With r2SCAN+rVV10, we obtain for ordered InAs0.25P0.75 (space group Amm2, No. 38) an energy separation between the two highest valence bands of 0.00 eV.